Crystal  Space group  System  Method  Remark  γ_surf [J/m²]
tetragonal Nb5Cu  P4/mmm  (110) surface plane, thickness t = 9.3 Å  r²SCAN+SOC  doubtful: it includes the strain energy of another functional's geometry  2.27
monoclinic LiCa3Ga3  C2/m  (20-1) surface plane  PBEsol  -  0.64
BaAgAsS3  C2/m  (11-1) surface, ending in half a plane of S over As  r²SCAN+rVV10  -  0.45
monoclinic CaLaCuTe3  P21/m  (010) surface plane, thickness t = 8.6 Å  TM  doubtful: it includes the strain energy of another functional's geometry  0.65
tetragonal Cs2MgH4  I4/mmm  (001) surface plane  r2SCAN  -  0.08
hexagonal BeAlAsTe  P63mc  (11-20) surface plane  r2SCAN  -  0.64
monoclinic Zr4Co2In4Sn  P2/m  (001) surface plane, terminated by a half layer of Sn, with ZrIn beneath  r2SCAN  -  1.21
tetragonal ZrCdTl6  P4/mmm  (102) surface plane  r2SCAN  perhaps lowered by a distortion  0.43
Sc2IrPt  P4/mmm  (100) surface, ending in half a plane of Sc over IrPt  r2SCAN  -  2.13
TmRuZn  Pnma  (100) surface  r2SCAN  -  1.62
YRuSn2  Cmcm  (001) surface, 7.4 Å film  PET-OMat-S (machine-learned potential)  -  1.06
monoclinic Sc3Co2Si4  C2/m  (100) surface plane, terminated by a half layer of Sc, with Si beneath  r2SCAN  -  1.64
alpha-GeTe  -  (01-12) surface plane  r²SCAN+rVV10  -  0.37
CuAu-I GaAlAs2  -  (210) surface plane  r²SCAN+rVV10  -  1.13
orthorhombic LuCuO3  Pnma  (210) surface plane  r2SCAN  may be polar  1.35
AuGa  P63/mmc  (11-20) surface, 3.8 Å film  HSE06  doubtful: it includes the strain energy of another functional's geometry  0.82